[r2SCAN] Pd₂B/boron phosphide (110) interface: interfacial energy = 1.28 J/m²
[r2SCAN+rVV10] beta-BiCsS₂ [P2₁/c], at 300 K: κ_lat = 0.44 W m-1 K-1, lattice thermal conductivity κl in the absence of isotopic disorder = 0.44 W m-1 K-1, lattice thermal conductivity at a crystallite size of 100 nm = 0.40 W m-1 K-1, phonon thermal diffusivity = 0.37 mm²/s, volumetric heat capacity at constant volume = 1.19 MJ/(m³ K), heat-capacity-weighted anharmonic linewidth-to-frequency ratio in percent = 6.2
[r2SCAN+rVV10] GaB₃As₄ [I-42m]: bulk elastic modulus = 120 GPa
[r2SCAN+SOC] CdI2-type vanadium(II) chloride: MAE density = 0.034 MJ/m³
[r2SCAN] Cu2HgSnSe2S2 [Fmm2] (remark: may be too low, without LO-TO splitting): highest lattice vibrational frequency = 322 cm^-1
[r2SCAN] Y2Co2Ag [Cmmm]: Vzz(Y) = 4.27 ×10²¹ V/m², quadrupole asymmetry parameter for yttrium = 0.84, Vzz(Co) = 2.93 ×10²¹ V/m², quadrupole asymmetry parameter for cobalt = 0.69, absolute value of eQV_zz/h at the cobalt nucleus = 29.7 MHz, highest Co NQR frequency = 6.05 MHz
[r2SCAN] BaPdZn₂ intermetallic [R3m]: optical absorption per unit volume of a small spherical particle in water between 400 and 700 nm = 34 μm²/μm³, optical absorption per unit volume of a small spherical particle in water between 700 and 1350 nm = 6.3 μm²/μm³
[r2SCAN] MgPtZn [P-62m]: optical absorption per unit volume of a small spherical particle in water between 400 and 700 nm = 20 μm²/μm³, optical absorption per unit volume of a small spherical particle in water between 700 and 1350 nm = 3.2 μm²/μm³
[PBEsol] MgAlInS4 [P222]: longitudinal sound speed in the polycrystalline material = 4.704 km/s, speed of sound (shear waves, polycrystal) = 2.499 km/s, Debye temperature from elastic constants = 292.1 K
[r2SCAN+rVV10] C₁₃H₁₆O₄ [P-1]: average net Bader charge per C atom = 0.26 e, average net Bader charge per H atom = 0.09 e, average net Bader charge per O atom = -1.19 e
[r2SCAN+rVV10 with HSE06 band edges] titanium dioxide (112) (I4₁/amd)/cubic magnesium scandium sulfide (100) interface, coincidence cell 2: valence band offset Ev(TiO₂) − Ev(MgSc₂S₄) = -1.82 eV, conduction band offset Ec(TiO₂) − Ec(MgSc₂S₄) = -0.835 eV
[r2SCAN+rVV10] C₈H₁₂Br₂Se [C2/c]: centre of gravity of the occupied Br 4p states with respect to the top of the valence band = -2.53 eV
[RPBE] Mn6Ni16As7 [Fm-3m], (111) surface, slab: large: ΔE_H (RPBE) = -0.62 eV, ΔE_O (RPBE) = -1.05 eV, DFT-RPBE ΔΔE_ads(H − O) = 0.43 eV
[r2SCAN] LaMgTl intermetallic [P-62m]: density of electronic states at εF = 0.081 per eV per atom
[HSE06] L12 Fe3Pt [Pm-3m], -1.2% biaxial strain in the (110) plane: computed band-gap energy = 0.00 eV
[r2SCAN+SOC] Fe₂Mo Laves phase [P6₃/mmc]: MAE density = -0.36 MJ/m³, magnetocrystalline energy = -0.044 meV per magnetic atom, spin part of the magnetisation = 1.60 T
[r2SCAN+rVV10] K₂SiSeS₂ [C2/m]: centre of gravity of the occupied S 3p states with respect to the top of the valence band = -2.06 eV
[HSE06+SOC] ilmenite-type zinc metastannate [R-3], conduction-band electrons: Seebeck coefficient (1e+18 cm⁻³ doping, 300 K) = -311 μV K⁻¹, Seebeck coefficient (1e+19 cm⁻³ doping, 300 K) = -134 μV K⁻¹, Seebeck coefficient (1e+20 cm⁻³ doping, 300 K) = -35 μV K⁻¹
[r2SCAN] Ca₃Mg₅Ag intermetallic [P-62m]: N_3d(EF) of Ca in states/(eV·Ca atom) = 0.90, N_4d(EF) of Ag in states/(eV·Ag atom) = 0.029
[r2SCAN+rVV10] monoclinic Pt₆Si₅(001)/monoclinic lanthanum vanadate (010) stack: minimum interfacial distance = 1.70 Å, interface dipole Δ = 1.04 eV
[HSE06+SOC] Hg₂GeSiP₄ [I-4], positive charge carriers (holes): Seebeck coefficient (1e+18 cm⁻³ doping, 900 K) = 670 μV K⁻¹, Seebeck coefficient (1e+19 cm⁻³ doping, 900 K) = 473 μV K⁻¹, Seebeck coefficient (1e+20 cm⁻³ doping, 900 K) = 286 μV K⁻¹, Seebeck coefficient (1e+21 cm⁻³ doping, 900 K) = 134 μV K⁻¹
[r2SCAN+rVV10] Ag₂GeTe₃ [Cmc2₁]: Ag rms displacement from equilibrium along a, ⟨u_a²⟩^(1/2), at 298 K = 0.194 Å, root-mean-square displacement of silver atoms along b at 298 K = 0.210 Å, rms displacement of Ag along c at 298 K = 0.202 Å, Ge rms displacement from equilibrium along a, ⟨u_a²⟩^(1/2), at 298 K = 0.125 Å, root-mean-square displacement of germanium atoms along b at 298 K = 0.127 Å, rms displacement of Ge along c at 298 K = 0.124 Å
[r2SCAN-L] PdCu₄As (palladium copper arsenide) [F-43m]: electronic DOS in a window of about ±0.2 eV centered on the Fermi energy = 0.448 states/eV per atom
[r2SCAN] LaNi₉Zn₂ intermetallic [P4/mbm]: density of electronic states at εF = 0.85 per eV per atom